DFT results

formula; symmetry; functional; result
SrCa3Se4; Cmmm; r2SCAN+rVV10; "nearest neighbours (Ca–Se) 2.94 Å; nearest neighbours (Sr–Se) 3.05 Å"
ScZr3Al8; P3m1; DFT-r2SCAN; "nearest neighbours (Al–Al) 2.58 Å; nearest neighbours (Zr–Al) 3.09 Å; nearest neighbours (Sc–Al) 3.10 Å"
KCdAsF₆; P312; DFT-r2SCAN; "nearest neighbours (As–F) 2.06 Å; nearest neighbours (Cd–F) 2.24 Å; nearest neighbours (K–F) 2.68 Å"
CoPdPt; Cmcm; DFT-r2SCAN; "nearest neighbours (Co–Co) 2.37 Å; nearest neighbours (Co–Pd) 2.51 Å; nearest neighbours (Co–Pt) 2.63 Å"
Ba₄YCuW₂O₁₂; P4/mmm; DFT-r2SCAN; "nearest neighbours (W–O) 1.90 Å; nearest neighbours (Y–O) 2.22 Å; nearest neighbours (Cu–O) 2.24 Å; nearest neighbours (Ba–O) 2.86 Å"
ThTe2Br2; C2/m; r2SCAN+rVV10; "nearest neighbours (Te–Te) 2.76 Å; nearest neighbours (Th–Br) 2.93 Å"
Ta6MnRu; I4/mmm; DFT-r2SCAN; "nearest neighbours (Ta–Mn) 2.72 Å; nearest neighbours (Ta–Ru) 2.72 Å; nearest neighbours (Ta–Ta) 2.83 Å"
Ba₂ZnNpO₆; Fm3̄m; DFT-r2SCAN; "nearest neighbours (Np–O) 2.06 Å; nearest neighbours (Zn–O) 2.12 Å; nearest neighbours (Ba–O) 2.96 Å"
C₁₂H₉NO₃; P1̄; r2SCAN+rVV10; "nearest neighbours (H–O) 0.97 Å; nearest neighbours (C–H) 1.08 Å; nearest neighbours (C–C) 1.22 Å; nearest neighbours (O–N) 1.22 Å"